| crystal | space group | system | functional | remark | result |
|---|---|---|---|---|---|
| Ge$_2$IF$_3$ | C222$_1$, No. 20 | - | hybrid DFT (HSE06) | - | calculated electronic band gap 3.79 eV |
| Co$_2$Ni$_6$Cu$_3$ | R-3m, No. 166 | - | DFT (r2SCAN) | - | net spin moment 0.66 Bohr magnetons per atom |
| KAs | P2$_1$2$_1$2$_1$, No. 19 | - | r²SCAN+rVV10 | - | conduction-band effective mass 0.52 m_0 |
| ordered CsAuSe$_{1.5}$S$_{0.5}$ | Amm2, No. 38 | - | DFT (r2SCAN) | - | lowest zone-centre optic mode frequency (negative when imaginary) 21.44 cm-1 |
| BaAg$_2$O$_2$ | I4$_1$/amd, No. 141 | - | PBEsol+U | - | calculated minimum direct energy gap 1.881 eV |
| B$_5$H$_9$ | I4mm, No. 107 | - | MN15-L | - | optical transition energy (median) 10.15 eV |
| HoRuGa$_3$ | Pm-3m, No. 221 | - | r²SCAN, for the best-conducting or the mean polarisation | above a zero of ε1 at 0.94 eV that is too damped to count | lowest plasmon energy ħω_p (highest-conductivity or averaged polarization) 16.91 eV |
| YPt$_2$Al$_4$ | Pnma, No. 62 | - | DFT (r2SCAN) | - | elastic constant C$_{44}$ 74.0 GPa; elastic constant C$_{55}$ 41.8 GPa; elastic constant C$_{66}$ 57.7 GPa |
| ordered W$_{0.5}$Mo$_{0.5}$S$_{1.25}$Te$_{0.75}$ | P3m1, No. 156 | -0.8% strain applied along the [11-20] axis | PBE0-1/3 | - | calculated electronic band gap 1.60 eV |
| ordered Ga$_{0.25}$Al$_{0.75}$P | P-43m, No. 215 | Al vacancy | hybrid DFT (HSE06) | - | (2-/3-) charge transition level above the VBM 1.68 eV; (2-/3-) charge transition level below the CBM 0.63 eV |
| AlAs/In0.125Ga0.875P0.875Sb0.125 on GaAs(001) | - | - | HSE06+SOC | - | band offset CBM(second layer) − CBM(first layer) 0.153 eV; band offset VBM(first layer) − VBM(second layer) -0.459 eV; calculated energy gap of the first layer 1.971 eV; calculated energy gap of the second layer 1.665 eV |
| Sc$_2$Ru$_3$Pt | R-3m, No. 166 | - | PBEsol+DMFT | - | calculated electronic band gap 0.00 eV |